{"formula": "monoclinic BiY3O3", "sg": "C2/m", "xc": "r²SCAN shifted to the HSE06 gap", "long-wavelength limit of the optical refractive index n_∞": 2.98, "high-frequency dielectric constant": 8.90, "index of refraction at 589 nm": 3.10, "long-wavelength refractive-index anisotropy": 0.716, "birefringence at 589 nm": 0.666, "E_onset (direct absorption, α = 1/μm) [eV]": 1.29}
{"formula": "Li2MnSiSe4", "sg": "Pmn21", "xc": "r²SCAN shifted to the HSE06 gap", "long-wavelength limit of the optical refractive index n_∞": 2.20, "high-frequency dielectric constant": 4.86, "index of refraction at 589 nm": 2.30, "long-wavelength refractive-index anisotropy": 0.035, "birefringence at 589 nm": 0.049, "Abbe value": 16}
{"formula": "orthorhombic CrLa3S6", "sg": "Pnnm", "xc": "r²SCAN shifted to the HSE06 gap", "long-wavelength limit of the optical refractive index n_∞": 2.76, "high-frequency dielectric constant": 7.62, "index of refraction at 589 nm": 3.13, "long-wavelength refractive-index anisotropy": 0.071, "birefringence at 589 nm": 0.226, "E_onset (direct absorption, α = 1/μm) [eV]": 1.80}
{"formula": "triclinic OsAg2BaBr8", "sg": "P-1", "xc": "r²SCAN+rVV10 shifted to the HSE06 gap", "long-wavelength limit of the optical refractive index n_∞": 2.36, "high-frequency dielectric constant": 5.58, "index of refraction at 589 nm": 2.16, "long-wavelength refractive-index anisotropy": 0.232, "birefringence at 589 nm": 0.365, "E_onset (direct absorption, α = 1/μm) [eV]": 1.40}
{"formula": "tetragonal InRbPo2", "sg": "I4/mcm", "xc": "r²SCAN+rVV10 shifted to the HSE06 gap", "long-wavelength limit of the optical refractive index n_∞": 2.86, "high-frequency dielectric constant": 8.18, "index of refraction at 589 nm": 3.72, "long-wavelength refractive-index anisotropy": 0.342, "birefringence at 589 nm": 0.429, "E_onset (direct absorption, α = 1/μm) [eV]": 1.99}
{"formula": "monoclinic CdSb2Se4", "sg": "C2/m", "xc": "r²SCAN+rVV10 shifted to the HSE06 gap", "long-wavelength limit of the optical refractive index n_∞": 3.46, "high-frequency dielectric constant": 12.0, "index of refraction at 589 nm": 4.35, "long-wavelength refractive-index anisotropy": 0.353, "birefringence at 589 nm": 1.276, "E_onset (direct absorption, α = 1/μm) [eV]": 1.41}
{"formula": "cubic CdSrRb2F6", "sg": "Fm-3m", "xc": "r²SCAN shifted to the HSE06 gap", "long-wavelength limit of the optical refractive index n_∞": 1.45, "high-frequency dielectric constant": 2.10, "index of refraction at 589 nm": 1.46, "Abbe value": 88, "E_onset (direct absorption, α = 1/μm) [eV]": 7.33, "calculated absorption onset relative to the band gap [eV]": 0.56}
{"formula": "NaCuGaF6", "sg": "P-31c", "xc": "r²SCAN shifted to the HSE06 gap", "long-wavelength limit of the optical refractive index n_∞": 1.41, "high-frequency dielectric constant": 1.98, "index of refraction at 589 nm": 1.41, "long-wavelength refractive-index anisotropy": 0.046, "birefringence at 589 nm": 0.048, "Abbe value": 92}
{"formula": "monoclinic Tl4Rb3Cl8", "sg": "C2/m", "xc": "r²SCAN+rVV10 shifted to the HSE06 gap", "long-wavelength limit of the optical refractive index n_∞": 1.86, "high-frequency dielectric constant": 3.47, "index of refraction at 589 nm": 1.86, "long-wavelength refractive-index anisotropy": 0.043, "birefringence at 589 nm": 0.111, "E_onset (direct absorption, α = 1/μm) [eV]": 1.02}
{"formula": "monoclinic BiTl3F6", "sg": "C2/m", "xc": "r²SCAN shifted to the HSE06 gap", "long-wavelength limit of the optical refractive index n_∞": 1.83, "high-frequency dielectric constant": 3.35, "index of refraction at 589 nm": 1.88, "long-wavelength refractive-index anisotropy": 0.017, "birefringence at 589 nm": 0.021, "Abbe value": 24}
{"formula": "trigonal CrAlF6", "sg": "P-31c", "xc": "r²SCAN+U shifted to the HSE06 gap", "long-wavelength limit of the optical refractive index n_∞": 1.50, "high-frequency dielectric constant": 2.25, "index of refraction at 589 nm": 1.51, "long-wavelength refractive-index anisotropy": 0.004, "birefringence at 589 nm": 0.004, "Abbe value": 78}
{"formula": "V2BrCl3", "sg": "C2/m", "xc": "r²SCAN+U+rVV10 shifted to the HSE06 gap", "long-wavelength limit of the optical refractive index n_∞": 1.89, "high-frequency dielectric constant": 3.56, "index of refraction at 589 nm": 1.92, "long-wavelength refractive-index anisotropy": 0.069, "birefringence at 589 nm": 0.078, "Abbe value": 35}
{"formula": "La2PtO2", "sg": "I4/mmm", "xc": "r²SCAN shifted to the HSE06 gap", "long-wavelength limit of the optical refractive index n_∞": 3.33, "high-frequency dielectric constant": 11.1, "long-wavelength refractive-index anisotropy": 0.724, "birefringence at 589 nm": 1.231, "E_onset (direct absorption, α = 1/μm) [eV]": 1.43}
{"formula": "orthorhombic PuSeBr", "sg": "Pmmn", "xc": "r²SCAN+rVV10 shifted to the HSE06 gap", "long-wavelength limit of the optical refractive index n_∞": 2.21, "high-frequency dielectric constant": 4.87, "index of refraction at 589 nm": 2.33, "long-wavelength refractive-index anisotropy": 0.180, "birefringence at 589 nm": 0.253, "E_onset (direct absorption, α = 1/μm) [eV]": 2.61}
{"formula": "monoclinic GeNb2Te4", "sg": "P2_1/c", "xc": "r²SCAN+rVV10 shifted to the HSE06 gap", "long-wavelength limit of the optical refractive index n_∞": 4.32, "high-frequency dielectric constant": 18.7, "index of refraction at 589 nm": 4.40, "long-wavelength refractive-index anisotropy": 1.178, "birefringence at 589 nm": 1.070, "E_onset (direct absorption, α = 1/μm) [eV]": 0.50}
{"formula": "triclinic Mn15O28", "sg": "P-1", "xc": "r²SCAN+U shifted to the HSE06 gap", "long-wavelength limit of the optical refractive index n_∞": 2.49, "high-frequency dielectric constant": 6.20, "index of refraction at 589 nm": 2.98, "long-wavelength refractive-index anisotropy": 0.451, "birefringence at 589 nm": 0.583, "E_onset (direct absorption, α = 1/μm) [eV]": 2.01}
{"formula": "cubic WNbSrBaO6", "sg": "F-43m", "xc": "r²SCAN+U shifted to the HSE06 gap", "long-wavelength limit of the optical refractive index n_∞": 2.86, "high-frequency dielectric constant": 8.19, "index of refraction at 589 nm": 1.18, "E_onset (direct absorption, α = 1/μm) [eV]": 1.51, "calculated absorption onset relative to the band gap [eV]": 1.27, "E_onset (direct absorption, α = 10/μm) [eV]": 1.59}
{"formula": "triclinic TiMn6O12", "sg": "P-1", "xc": "r²SCAN+U shifted to the HSE06 gap", "long-wavelength limit of the optical refractive index n_∞": 2.63, "high-frequency dielectric constant": 6.89, "index of refraction at 589 nm": 3.07, "long-wavelength refractive-index anisotropy": 0.203, "birefringence at 589 nm": 0.313, "E_onset (direct absorption, α = 1/μm) [eV]": 2.03}
{"formula": "CsCl-type KBr", "xc": "r²SCAN+rVV10 shifted to the HSE06 gap", "long-wavelength limit of the optical refractive index n_∞": 1.70, "high-frequency dielectric constant": 2.90, "index of refraction at 589 nm": 1.73, "Abbe value": 38, "E_onset (direct absorption, α = 1/μm) [eV]": 5.64, "calculated absorption onset relative to the band gap [eV]": 0.32, "experiment": "KBr (Fm-3m): refractive index 1.52 (at 10000 nm); KBr (phase not stated): electronic permittivity 2.3 (mid-infrared, as embedding medium)"}
{"formula": "cubic NbU3K4O12", "sg": "Im-3m", "xc": "r²SCAN+U shifted to the HSE06 gap", "long-wavelength limit of the optical refractive index n_∞": 2.06, "high-frequency dielectric constant": 4.25, "index of refraction at 589 nm": 2.12, "Abbe value": 24, "E_onset (direct absorption, α = 1/μm) [eV]": 4.74, "calculated absorption onset relative to the band gap [eV]": 1.13}
{"formula": "tetragonal Cd3Cs7Br13", "sg": "I4/mcm", "xc": "r²SCAN+rVV10 shifted to the HSE06 gap", "long-wavelength limit of the optical refractive index n_∞": 1.76, "high-frequency dielectric constant": 3.10, "index of refraction at 589 nm": 1.80, "long-wavelength refractive-index anisotropy": 0.019, "birefringence at 589 nm": 0.021, "Abbe value": 29}
{"formula": "monoclinic GeTaF7", "sg": "P2_1", "xc": "r²SCAN+rVV10 shifted to the HSE06 gap", "long-wavelength limit of the optical refractive index n_∞": 1.68, "high-frequency dielectric constant": 2.81, "index of refraction at 589 nm": 1.70, "long-wavelength refractive-index anisotropy": 0.016, "birefringence at 589 nm": 0.015, "Abbe value": 43}
{"formula": "orthorhombic ZrCoCuS4", "sg": "Imma", "xc": "r²SCAN shifted to the HSE06 gap", "long-wavelength limit of the optical refractive index n_∞": 3.69, "high-frequency dielectric constant": 13.6, "index of refraction at 589 nm": 3.74, "long-wavelength refractive-index anisotropy": 0.263, "birefringence at 589 nm": 0.403, "E_onset (direct absorption, α = 1/μm) [eV]": 0.91}
{"formula": "monoclinic SrAsSe3", "sg": "P2_1/c", "xc": "r²SCAN+rVV10 shifted to the HSE06 gap", "long-wavelength limit of the optical refractive index n_∞": 2.63, "high-frequency dielectric constant": 6.92, "index of refraction at 589 nm": 2.96, "long-wavelength refractive-index anisotropy": 0.084, "birefringence at 589 nm": 0.172, "E_onset (direct absorption, α = 1/μm) [eV]": 2.56}
{"formula": "orthorhombic ThSm2S5", "sg": "Pnma", "xc": "r²SCAN shifted to the HSE06 gap", "long-wavelength limit of the optical refractive index n_∞": 2.67, "high-frequency dielectric constant": 7.12, "index of refraction at 589 nm": 2.86, "long-wavelength refractive-index anisotropy": 0.038, "birefringence at 589 nm": 0.055, "E_onset (direct absorption, α = 1/μm) [eV]": 2.67}
{"formula": "trigonal Ta3SeI3Br4", "sg": "P3m1", "xc": "r²SCAN+rVV10 shifted to the HSE06 gap", "long-wavelength limit of the optical refractive index n_∞": 2.72, "high-frequency dielectric constant": 7.38, "index of refraction at 589 nm": 2.77, "long-wavelength refractive-index anisotropy": 0.403, "birefringence at 589 nm": 0.141, "E_onset (direct absorption, α = 1/μm) [eV]": 1.50}
{"formula": "trigonal Al2Mg2Se3S2", "sg": "P-3m1", "xc": "r²SCAN+rVV10 shifted to the HSE06 gap", "long-wavelength limit of the optical refractive index n_∞": 2.30, "high-frequency dielectric constant": 5.30, "index of refraction at 589 nm": 2.40, "long-wavelength refractive-index anisotropy": 0.021, "birefringence at 589 nm": 0.029, "E_onset (direct absorption, α = 1/μm) [eV]": 3.46}
{"formula": "trigonal PdAgCsBr6", "sg": "P312", "xc": "r²SCAN+rVV10 shifted to the HSE06 gap", "long-wavelength limit of the optical refractive index n_∞": 2.25, "high-frequency dielectric constant": 5.06, "index of refraction at 589 nm": 2.26, "long-wavelength refractive-index anisotropy": 0.215, "birefringence at 589 nm": 0.060, "E_onset (direct absorption, α = 1/μm) [eV]": 1.40}
{"formula": "rock-salt PbPo", "xc": "r²SCAN+rVV10 shifted to the HSE06 gap", "long-wavelength limit of the optical refractive index n_∞": 5.72, "high-frequency dielectric constant": 32.7, "index of refraction at 589 nm": 3.94, "E_onset (direct absorption, α = 1/μm) [eV]": 0.89, "calculated absorption onset relative to the band gap [eV]": 0.25, "E_onset (direct absorption, α = 10/μm) [eV]": 1.27}
{"formula": "orthorhombic Au2RbAs", "sg": "Cmcm", "xc": "r²SCAN+rVV10 shifted to the HSE06 gap", "long-wavelength limit of the optical refractive index n_∞": 2.84, "high-frequency dielectric constant": 8.07, "index of refraction at 589 nm": 3.53, "long-wavelength refractive-index anisotropy": 0.771, "birefringence at 589 nm": 1.839, "E_onset (direct absorption, α = 1/μm) [eV]": 1.69}
{"formula": "orthorhombic CdBaK2P2", "sg": "Pmc2_1", "xc": "r²SCAN+rVV10 shifted to the HSE06 gap", "long-wavelength limit of the optical refractive index n_∞": 2.80, "high-frequency dielectric constant": 7.85, "index of refraction at 589 nm": 3.25, "long-wavelength refractive-index anisotropy": 0.112, "birefringence at 589 nm": 0.304, "E_onset (direct absorption, α = 1/μm) [eV]": 1.24}
{"formula": "orthorhombic ZnLiNa2Cl5", "sg": "Cmc2_1", "xc": "r²SCAN shifted to the HSE06 gap", "long-wavelength limit of the optical refractive index n_∞": 1.67, "high-frequency dielectric constant": 2.80, "index of refraction at 589 nm": 1.69, "long-wavelength refractive-index anisotropy": 0.013, "birefringence at 589 nm": 0.014, "Abbe value": 46}